{"compound": "PrScO3", "space_group": "Pnma", "method": "the study of doping limits (r2SCAN, against HSE06's band edges)", "n-type pinning energy below the CBM [eV]": 0.58, "E_pin(p-type) − E_VBM [eV]": 0.75}
{"compound": "(001) PdIn surface", "space_group": "P2_13", "system": "film thickness 10.4 Å", "method": "DFT-HSE06", "remark": "doubtful: it includes the strain energy of another functional's geometry", "surface formation energy [J m-2]": 0.95}
{"compound": "SrLaNiRuO6", "space_group": "Pc", "method": "r2SCAN+U", "remark": "without LO-TO splitting", "top zone-centre optical mode [cm-1]": 714}
{"compound": "I4/mmm Pt2Si(101) on P63/mcm Y5Si3(10-10)", "method": "r2SCAN+rVV10", "work of interfacial separation [J m-2]": 3.38, "minimum atom–atom distance between film and substrate [angstrom]": 2.34, "Φ(film) − Φ(substrate) [eV]": 2.24}
{"compound": "PdSe", "space_group": "P4_2/m", "system": "conduction electrons", "method": "r2SCAN + spin-orbit coupling", "remark": "The undoped crystal's own electrons and holes change the coefficient by 10 μV/K or more up to 10²⁰ per cm³ at 300 K, up to 10²⁰ at 600 K and up to 10²⁰ at 900 K, and the second set's often at heavier doping and lower temperature too. Those values, of which some even have their sign reversed, hang on the overlap, and on giving electrons and holes the same relaxation time. r2SCAN can close a real gap. HSE06 gives these bands a gap of 0.29 eV", "Seebeck coefficient at 600 K and a carrier concentration of 1e+18 cm⁻³ [μV K⁻¹]": -9, "Seebeck coefficient at 600 K and a carrier concentration of 1e+19 cm⁻³ [μV K⁻¹]": -13, "Seebeck coefficient at 600 K and a carrier concentration of 1e+20 cm⁻³ [μV K⁻¹]": -45, "Seebeck coefficient at 600 K and a carrier concentration of 1e+21 cm⁻³ [μV K⁻¹]": -64}
{"compound": "Sc3Se", "space_group": "Pnma", "method": "DFT-r2SCAN", "magnetization M [μ_B/atom]": 0.00}
{"compound": "Mn4GaGeC2", "space_group": "P-6m2", "method": "DFT-r2SCAN", "Mn 3d electron count per atom (filled states)": 5.7, "occupied Mn 3d band center relative to the Fermi level [eV]": -2.84, "Ga 4s electron count per atom (filled states)": 1.2, "occupied Ga 4s band center relative to the Fermi level [eV]": -6.69, "Ga 4p electron count per atom (filled states)": 2.3, "occupied Ga 4p band center relative to the Fermi level [eV]": -3.70}
{"compound": "Rb3TeBr", "space_group": "Pnma", "method": "r2SCAN+rVV10", "computed minimum vertical gap between the valence and conduction bands [eV]": 2.36, "computed band gap with SOC [eV]": 2.18}
{"compound": "CaFeP2O7", "space_group": "P-1", "method": "r2SCAN+U", "vibrational free energy F_vib at T = 50 K [meV per atom]": 89, "vibrational free energy F_vib at T = 100 K [meV per atom]": 88, "vibrational free energy F_vib at T = 200 K [meV per atom]": 80, "vibrational free energy F_vib at T = 298 K [meV per atom]": 66, "vibrational free energy F_vib at T = 600 K [meV per atom]": -10, "vibrational free energy F_vib at T = 1000 K [meV per atom]": -161}
{"compound": "(110) V2MoFe surface", "space_group": "Fm-3m", "system": "outermost layer V2MoFe, subsurface V2MoFe", "method": "DFT-r2SCAN", "outward relaxation of surface V atoms relative to the slab center [angstrom]": -0.03, "outward relaxation of surface Mo atoms relative to the slab center [angstrom]": -0.01, "outward relaxation of surface Fe atoms relative to the slab center [angstrom]": -0.12}
{"compound": "VH2(111) (Fm-3m)/Sr2Ge(001) (Pnma)", "method": "r2SCAN+rVV10 with HSE06 band edges", "remark": "this method failed a lab check: a barrier's change between two metals on one substrate", "E_c − E_F at the interface [eV]": 0.37, "E_F − E_v at the interface [eV]": 0.41}
{"compound": "Heusler Pd2HfGa", "method": "rev-vdW-DF2", "ΔE_f [eV atom⁻¹]": -0.73}
{"compound": "BaNd2S4", "space_group": "Pnma", "method": "r2SCAN+rVV10", "elastic stiffness C11 [GPa]": 42.0, "elastic stiffness C12 [GPa]": 36.7, "elastic stiffness C13 [GPa]": 25.4, "elastic stiffness C22 [GPa]": 116, "elastic stiffness C23 [GPa]": 50.4, "elastic stiffness C33 [GPa]": 98.4}
{"compound": "MoxW1−xS2 (x = 0.75)/GaSe vdW heterojunction", "method": "r2SCAN+rVV10 with HSE06 band edges", "remark": "this method failed a lab check: barrier for holes", "valence-band offset (bottom layer minus the top layer) [eV]": -0.185}
{"compound": "MoIr on ZnO(000-1)", "method": "r2SCAN with HSE06 band edges", "remark": "this method failed its lab check", "E_c − E_F at the interface [eV]": 0.28, "E_F − E_v at the interface [eV]": 2.22}
{"compound": "In3Ga3P4As2", "space_group": "C222", "system": "superlattice with 1/1 periodicity", "method": "MACE-MPA-0 (machine-learned potential)", "modulus of rigidity (Hill average) [GPa]": 31.15, "VRH Young's modulus [GPa]": 80.96, "Poisson's ratio (Hill)": 0.299, "Vickers hardness (empirical model) [GPa]": 4.704, "polycrystalline longitudinal sound velocity [km/s]": 4.843, "shear sound speed (polycrystalline) [km/s]": 2.591}